LuHOSe (space group P2$_1$/m) by r2SCAN => unit cell volume 127.2 Å³, number of formula units Z 2
LiFe$_2$F$_6$ (lithium iron fluoride) (space group P321) by r2SCAN => unit cell volume 300.0 Å³, number of formula units Z 3, volume per atom 11.11 Å³
Sb2Po2Se (space group R-3m) by r2SCAN+rVV10 => unit cell volume (hexagonal axes, Z = 3) 482.6 Å³, volume per atom 32.17 Å³
In2Ga2P3As (space group Pmm2) by PBEsol => unit cell volume 186.2 Å³, number of formula units Z 1
B3 MgO by PBE+D3(BJ) => unit cell volume (8 atoms) 95.16 Å³
V$_6$SiGe (space group P$\bar{6}$m2) by PBEsol => unit cell volume 104.3 Å³, number of formula units Z 1
GeInSbS4 (space group I-4m2) by PET-MAD-S 1.6 (machine-learned potential) => unit cell volume (Z = 2) 313.8 Å³, volume per atom 22.42 Å³
ScInTe$_3$ (scandium indium telluride) (space group Cmc2$_1$) by rVV10 => unit cell volume (Z = 4) 676.9 Å³
Ba$_2$NiSi$_3$ (barium nickel silicide) (space group Pmm2) by HSE06 => unit cell volume (Z = 1) 146.6 Å³, volume per atom 24.43 Å³
TlLaIn$_2$Cl$_6$ (thallium lanthanum indium chloride) (space group R3) by B3PW91 => unit cell volume (hexagonal axes) 1132 Å³, number of formula units Z 3
rock-salt MnO by MACE-MPA-0 (machine-learned potential) (remark: not the ground state) => unit cell volume (Z = 4) 93.41 Å³
CTe$_2$ (space group P4$_2$/mnm) by rev-vdW-DF2 => unit cell volume (Z = 2) 210.4 Å³
In$_3$NbS$_6$ (indium niobium sulfide) (space group I$\bar{4}$m2) by r2SCAN+rVV10 => unit cell volume (Z = 8) 1778 Å³
Sr$_2$FeNbO$_6$ (strontium iron niobium oxide) (space group C2/m) by BLYP (remark: not the ground state) => unit cell volume (Z = 2) 265.5 Å³
LaCuGa (space group P63/mmc) by PET-OMAD-S (machine-learned potential) => unit cell volume 124.8 Å³, number of formula units Z 2
LiGeSe2 (space group P-1) by r2SCAN => unit cell volume 571.0 Å³, number of formula units Z 6, volume per atom 23.79 Å³
Sc-Hf-Ir compound Sc$_2$Hf$_5$Ir$_3$ (space group P4/mbm) by r2SCAN => unit cell volume (Z = 2) 411.2 Å³
rhombohedral LaAlO$_3$ (space group R$\bar{3}$c) by r2SCAN => unit cell volume (hexagonal axes) 327.2 Å³, number of atoms in the cell 30
Ag$_2$S (silver sulfide) (space group P4/nmm) by r2SCAN => unit cell volume (Z = 2) 135.5 Å³
SnCl$_4$ (tin chloride) (space group P2/c) by r2SCAN+D3(BJ) => unit cell volume (Z = 2) 265.6 Å³
Sb$_2$GaN$_2$As (space group P3m1) by PET-OMat-S (machine-learned potential) => unit cell volume (Z = 1) 117.3 Å³
Li-Nb-Os-Sn compound LiNbOsSn (space group F$\bar{4}$3m) by LAK => unit cell volume (Z = 4) 261.5 Å³, volume per atom 16.34 Å³
Sr$_2$CuSbP (space group Cmc2$_1$) by r2SCAN+rVV10 => unit cell volume (20 atoms) 545.0 Å³
InAlSnO$_4$ (indium aluminum tin oxide) (space group Pc) by r2SCAN+rVV10 => unit cell volume 357.3 Å³, number of atoms in the cell 28
Cu-Ga-Al compound Cu$_2$Ga$_3$Al$_3$ (space group P$\bar{4}$m2) by PET-MAD-S 1.6 (machine-learned potential) => unit cell volume 118.1 Å³, number of formula units Z 1
Mg3SbH3 (space group Pm-3m) by PBEsol => unit cell volume (Z = 1) 141.4 Å³, volume per atom 20.19 Å³
ordered GaAs$_{0.5}$Sb$_{0.5}$ (space group P3m1) by r2SCAN+rVV10 => unit cell volume (8 atoms) 203.7 Å³
Cs$_3$Rb$_6$Tl$_3$Re$_{12}$Te$_{29}$Se (space group R3) by r2SCAN+rVV10 => unit cell volume (hexagonal axes, Z = 3) 5824 Å³, volume per atom 35.95 Å³
VRuCoSi$_3$ (vanadium ruthenium cobalt silicide) (space group R3m) by PBEsol => unit cell volume (hexagonal axes) 249.4 Å³, number of formula units Z 3, volume per atom 13.85 Å³
Cu2CdGeTe4 (space group Ama2) by PBEsol => unit cell volume (32 atoms) 897.8 Å³
W-Re compound W$_2$Re (space group Cmmm) by r2SCAN => unit cell volume 186.3 Å³, number of formula units Z 4, volume per atom 15.52 Å³
Zr5SiN8 (space group R-3m) by PET-OMAD-S (machine-learned potential) => unit cell volume (hexagonal axes) 524.4 Å³, number of atoms in the cell 42